Calculated properties

TaMoGaC in P-3m1 was studied in DFT (r2SCAN), where its average Bader charge of Ta equals 1.34 e, its average Bader charge of Mo equals 0.86 e, its average Bader charge of Ga equals -0.46 e and its average Bader charge of C equals -1.74 e.
Within DFT (r2SCAN), Bi4Ir6O19 in I23 is found to have an average Bader charge of Bi of 2.04 e, an average Bader charge of Ir of 1.86 e and an average Bader charge of O of -1.02 e.
monoclinic Zn5Pt6Ti in C2/m was studied in DFT (r2SCAN), where its average Bader charge of Ti equals 1.64 e, its average Bader charge of Pt equals -0.79 e and its average Bader charge of Zn equals 0.62 e.
Within r2SCAN+U, namansilite (MnNaSi2O6) is found to have an average Bader charge of Na of 0.89 e, an average Bader charge of Mn of 1.92 e, an average Bader charge of Si of 3.33 e and an average Bader charge of O of -1.58 e.